Simulation summary

Within r2SCAN meta-GGA, La6Ni2Rh (P21/c) is found to have an electrons per atom (filled shells, La 5d) of 2.2, a band centre from the Fermi level (filled shells, La 5d) of -1.56 eV, an electrons per atom (filled shells, La 4f) of 0.2, a band centre from the Fermi level (filled shells, La 4f) of -1.60 eV, an electrons per atom (filled shells, Ni 3d) of 8.8 and a band centre from the Fermi level (filled shells, Ni 3d) of -1.99 eV.

Within r²SCAN+rVV10, C6H3Li2N3O7 (P21) is found to have an electrons per atom (filled shells, H 1s) of 0.6 and a band centre from the valence band top (filled shells, H 1s) of -6.62 eV.

C₁₂H₁₂N₄S₂ (P1̄, #2) was studied in r²SCAN+rVV10, where its electrons per atom (filled shells, S 3p) equals 4.4 and its band centre from the valence band top (filled shells, S 3p) equals -1.48 eV.

SnP2O6 (Pbca) was studied in r²SCAN+rVV10, where its electrons per atom (filled shells, O 2p) equals 4.9 and its band centre from the valence band top (filled shells, O 2p) equals -4.06 eV.

Within r2SCAN meta-GGA, Ba2Cu5Si4 (C2/m) is found to have an electrons per atom (filled shells, Ba 5p) of 6.0, a band centre from the Fermi level (filled shells, Ba 5p) of -13.84 eV, an electrons per atom (filled shells, Cu 3d) of 9.7, a band centre from the Fermi level (filled shells, Cu 3d) of -3.57 eV, an electrons per atom (filled shells, Si 3p) of 3.5 and a band centre from the Fermi level (filled shells, Si 3p) of -3.26 eV.

Rb₃Cm(PO₄)₂ (P3̄m1, #164) was studied in r2SCAN meta-GGA, where its electrons per atom (filled shells, Rb 4p) equals 6.0, its band centre from the valence band top (filled shells, Rb 4p) equals -9.59 eV, its electrons per atom (filled shells, Cm 6d) equals 1.2, its band centre from the valence band top (filled shells, Cm 6d) equals -4.22 eV, its electrons per atom (filled shells, Cm 5f) equals 7.1 and its band centre from the valence band top (filled shells, Cm 5f) equals -0.76 eV.

Within r²SCAN+U+rVV10, O1-NiO2 (P-3m1) is found to have an electrons per atom (filled shells, Ni 3d) of 7.9, a band centre from the valence band top (filled shells, Ni 3d) of -3.60 eV, an electrons per atom (filled shells, O 2p) of 4.7 and a band centre from the valence band top (filled shells, O 2p) of -3.03 eV.

Within r²SCAN+rVV10, C17H13F4NOS (P-1) is found to have an electrons per atom (filled shells, C 2p) of 2.6, a band centre from the valence band top (filled shells, C 2p) of -5.43 eV, an electrons per atom (filled shells, H 1s) of 0.7, a band centre from the valence band top (filled shells, H 1s) of -5.91 eV, an electrons per atom (filled shells, O 2p) of 4.7 and a band centre from the valence band top (filled shells, O 2p) of -3.40 eV.

C2 Se3 Te1 Y6 (C2/m, #12) was studied in r2SCAN meta-GGA, where its electrons per atom (filled shells, Y 4d) equals 2.0, its electrons per atom (filled shells, C 2p) equals 3.4, its band centre from the Fermi level (filled shells, C 2p) equals -2.13 eV, its electrons per atom (filled shells, Te 5s) equals 1.6, its band centre from the Fermi level (filled shells, Te 5s) equals -12.68 eV and its electrons per atom (filled shells, Te 5p) equals 4.5.

Ag5 Au5 Ga2 (C2/m, #12) was studied in r2SCAN meta-GGA, where its electrons per atom (filled shells, Ga 4p) equals 2.5 and its band centre from the Fermi level (filled shells, Ga 4p) equals -4.01 eV.

Within r²SCAN+U, Ga1 Mo1 O4 (I4₁md, #109) is found to have an electrons per atom (filled shells, O 2p) of 4.9 and a band centre from the valence band top (filled shells, O 2p) of -3.02 eV.

Within r2SCAN meta-GGA, DyCuPb (P63mc) is found to have an electrons per atom (filled shells, Dy 5d) of 2.2, a band centre from the Fermi level (filled shells, Dy 5d) of -2.59 eV, an electrons per atom (filled shells, Cu 3d) of 9.7, a band centre from the Fermi level (filled shells, Cu 3d) of -3.44 eV, an electrons per atom (filled shells, Pb 6s) of 1.5 and a band centre from the Fermi level (filled shells, Pb 6s) of -9.51 eV.

Ga1 P1 Sb1 Sr2 (P2₁/m, #11) was studied in r²SCAN+rVV10, where its electrons per atom (filled shells, Ga 4s) equals 1.2, its band centre from the Fermi level (filled shells, Ga 4s) equals -7.44 eV, its electrons per atom (filled shells, Ga 4p) equals 2.4, its electrons per atom (filled shells, Sb 5s) equals 1.6, its band centre from the Fermi level (filled shells, Sb 5s) equals -9.64 eV and its electrons per atom (filled shells, Sb 5p) equals 4.0.

CaSe4Br6 (P-1) was studied in r²SCAN+rVV10, where its electrons per atom (filled shells, Se 4p) equals 3.7, its electrons per atom (filled shells, Br 4p) equals 5.4 and its band centre from the valence band top (filled shells, Br 4p) equals -1.58 eV.

Within r²SCAN+U+rVV10, TiBr2Cl (Amm2) is found to have an electrons per atom (filled shells, Ti 3d) of 2.5, a band centre from the valence band top (filled shells, Ti 3d) of -2.53 eV, an electrons per atom (filled shells, Br 4p) of 5.3, a band centre from the valence band top (filled shells, Br 4p) of -2.70 eV, an electrons per atom (filled shells, Cl 3p) of 5.4 and a band centre from the valence band top (filled shells, Cl 3p) of -3.43 eV.

Within r2SCAN meta-GGA, Au1 Pd2 Y8 (C2/m, #12) is found to have an electrons per atom (filled shells, Y 4d) of 2.0, a band centre from the Fermi level (filled shells, Y 4d) of -1.35 eV, an electrons per atom (filled shells, Pd 4d) of 9.2, a band centre from the Fermi level (filled shells, Pd 4d) of -3.42 eV, an electrons per atom (filled shells, Au 5d) of 9.5 and a band centre from the Fermi level (filled shells, Au 5d) of -5.03 eV.

Al1 Ga8 Mg6 (R3̄, #148) was studied in r2SCAN meta-GGA, where its electrons per atom (filled shells, Ga 4s) equals 1.4, its band centre from the Fermi level (filled shells, Ga 4s) equals -5.94 eV, its electrons per atom (filled shells, Ga 4p) equals 2.5, its band centre from the Fermi level (filled shells, Ga 4p) equals -3.16 eV, its electrons per atom (filled shells, Al 3p) equals 2.4 and its band centre from the Fermi level (filled shells, Al 3p) equals -2.97 eV.

Within r2SCAN meta-GGA, Sc6P3SeS2 (C2/m) is found to have an electrons per atom (filled shells, Sc 3d) of 1.9, a band centre from the Fermi level (filled shells, Sc 3d) of -3.46 eV, an electrons per atom (filled shells, P 3p) of 4.1, a band centre from the Fermi level (filled shells, P 3p) of -3.57 eV, an electrons per atom (filled shells, Se 4p) of 4.8 and a band centre from the Fermi level (filled shells, Se 4p) of -4.81 eV.

Within r2SCAN meta-GGA, Co4 Ge7 Ti4 (I4/mmm, #139) is found to have an electrons per atom (filled shells, Ge 4p) of 3.0 and a band centre from the Fermi level (filled shells, Ge 4p) of -4.04 eV.

Within r2SCAN meta-GGA, Ag3 Ca1 F6 (Cmmm, #65) is found to have an electrons per atom (filled shells, Ag 4d) of 9.7, a band centre from the valence band top (filled shells, Ag 4d) of -1.75 eV, an electrons per atom (filled shells, F 2p) of 5.7 and a band centre from the valence band top (filled shells, F 2p) of -3.87 eV.

Cs1 F6 Ru1 Tl1 (Imm2, #44) was studied in r2SCAN meta-GGA, where its electrons per atom (filled shells, Cs 5p) equals 6.0, its band centre from the valence band top (filled shells, Cs 5p) equals -7.21 eV, its electrons per atom (filled shells, Tl 6s) equals 1.9, its band centre from the valence band top (filled shells, Tl 6s) equals -3.62 eV, its electrons per atom (filled shells, Tl 6p) equals 0.4 and its band centre from the valence band top (filled shells, Tl 6p) equals -4.54 eV.

Ce1 Cu1 S2 (P2₁/c, #14) was studied in r2SCAN meta-GGA, where its electrons per atom (filled shells, Ce 5d) equals 1.8, its electrons per atom (filled shells, Ce 4f) equals 1.2, its band centre from the valence band top (filled shells, Ce 4f) equals -0.41 eV, its electrons per atom (filled shells, Cu 3d) equals 9.7, its band centre from the valence band top (filled shells, Cu 3d) equals -2.82 eV and its electrons per atom (filled shells, S 3p) equals 4.7.

Within r2SCAN meta-GGA, Co7 Fe1 Ni2 (P1̄, #2) is found to have an electrons per atom (filled shells, Fe 3d) of 6.7, a band centre from the Fermi level (filled shells, Fe 3d) of -3.14 eV, an electrons per atom (filled shells, Co 3d) of 7.8, a band centre from the Fermi level (filled shells, Co 3d) of -2.89 eV, an electrons per atom (filled shells, Ni 3d) of 8.8 and a band centre from the Fermi level (filled shells, Ni 3d) of -2.42 eV.

Within r²SCAN+U, Ba2 Fe1 In1 O5 (Imma, #74) is found to have an electrons per atom (filled shells, Ba 5p) of 5.9, a band centre from the valence band top (filled shells, Ba 5p) of -11.07 eV, an electrons per atom (filled shells, Fe 3d) of 5.8, a band centre from the valence band top (filled shells, Fe 3d) of -5.16 eV, an electrons per atom (filled shells, In 5s) of 0.6 and a band centre from the valence band top (filled shells, In 5s) of -5.18 eV.

Ir2 Sn1 Ti1 (I4/mmm, #139) was studied in r2SCAN meta-GGA, where its electrons per atom (filled shells, Ir 5d) equals 8.1, its band centre from the Fermi level (filled shells, Ir 5d) equals -3.52 eV, its electrons per atom (filled shells, Ti 3d) equals 2.8, its band centre from the Fermi level (filled shells, Ti 3d) equals -3.05 eV, its electrons per atom (filled shells, Sn 5s) equals 1.3 and its band centre from the Fermi level (filled shells, Sn 5s) equals -9.49 eV.

Within r2SCAN meta-GGA, Ti3TaSn2 (Cmmm) is found to have an electrons per atom (filled shells, Sn 5p) of 3.1 and a band centre from the Fermi level (filled shells, Sn 5p) of -3.30 eV.

Within r²SCAN+rVV10, C8H7IO4 (Fdd2) is found to have an electrons per atom (filled shells, C 2p) of 2.5, a band centre from the valence band top (filled shells, C 2p) of -5.67 eV, an electrons per atom (filled shells, H 1s) of 0.7, a band centre from the valence band top (filled shells, H 1s) of -5.87 eV, an electrons per atom (filled shells, O 2p) of 4.4 and a band centre from the valence band top (filled shells, O 2p) of -4.63 eV.

Within r2SCAN meta-GGA, K3 O4 Re1 (I4̄2m, #121) is found to have an electrons per atom (filled shells, K 3p) of 6.0, a band centre from the valence band top (filled shells, K 3p) of -13.26 eV, an electrons per atom (filled shells, Re 5d) of 4.3, a band centre from the valence band top (filled shells, Re 5d) of -4.18 eV, an electrons per atom (filled shells, O 2p) of 4.9 and a band centre from the valence band top (filled shells, O 2p) of -3.31 eV.

Ge1 In1 Pt6 (P4/mmm, #123) was studied in r2SCAN meta-GGA, where its electrons per atom (filled shells, Pt 5d) equals 9.0, its band centre from the Fermi level (filled shells, Pt 5d) equals -3.37 eV, its electrons per atom (filled shells, In 5s) equals 1.2, its band centre from the Fermi level (filled shells, In 5s) equals -6.40 eV, its electrons per atom (filled shells, In 5p) equals 2.0 and its band centre from the Fermi level (filled shells, In 5p) equals -4.90 eV.

Au8 Ca3 Sb1 (R3m, #160) was studied in r2SCAN meta-GGA, where its electrons per atom (filled shells, Au 5d) equals 9.8, its band centre from the Fermi level (filled shells, Au 5d) equals -4.73 eV, its electrons per atom (filled shells, Sb 5s) equals 1.9, its band centre from the Fermi level (filled shells, Sb 5s) equals -9.00 eV, its electrons per atom (filled shells, Sb 5p) equals 4.1 and its band centre from the Fermi level (filled shells, Sb 5p) equals -2.58 eV.

Within r2SCAN meta-GGA, La3 O6 Sn1 (Cmc2₁, #36) is found to have an electrons per atom (filled shells, Sn 5p) of 1.1, a band centre from the Fermi level (filled shells, Sn 5p) of -5.41 eV, an electrons per atom (filled shells, O 2p) of 4.8 and a band centre from the Fermi level (filled shells, O 2p) of -4.23 eV.

Within r2SCAN meta-GGA, La2Ni3Ir (R-3m) is found to have an electrons per atom (filled shells, Ir 5d) of 8.0 and a band centre from the Fermi level (filled shells, Ir 5d) of -2.88 eV.